Computed values

GaSiCN in Pmm2 by DFT (r2SCAN) => formation energy -0.43 eV per atom
Al11Pd8 in P3m1 by DFT (r2SCAN) => formation energy -0.71 eV per atom